Task: estimate the r²SCAN+rVV10 result for CsEu2Cl5 [I4/mcm, #140].
Answer: unit cell volume 924.8 Å³ and number of atoms in the cell 32

Task: estimate the r²SCAN result for RbCsHgTe [F-43m].
Answer: unit cell volume (Z = 4) 688.7 Å³ and volume per atom 43.05 Å³

Q: What does GGA-PBEsol give for Nb3WO6 [R3, #146]?
A: The unit cell volume (hexagonal axes) is 333.5 Å³ and the number of formula units Z is 3.

Task: estimate the r²SCAN+rVV10 result for SnI2 [C2/m, #12].
Answer: unit cell volume 690.3 Å³, number of atoms in the cell 18 and volume per atom 38.35 Å³

Q: What does r²SCAN give for BaCaGa [P4/nmm, #129]?
A: The unit cell volume is 220.0 Å³ and the number of formula units Z is 2.

Task: estimate the MACE-MPA-0 (machine-learned potential) result for CuPt-type InAlP2.
Answer: unit cell volume (hexagonal axes) 282.6 Å³ and number of formula units Z 3

Task: estimate the vdW-DF-C09 result for IrRhZnGa [F-43m, #216].
Answer: unit cell volume 216.6 Å³ and number of formula units Z 4

Task: estimate the r²SCAN+U+rVV10 result for Cs2VBr5Cl [Fmm2].
Answer: unit cell volume (36 atoms) 1162 Å³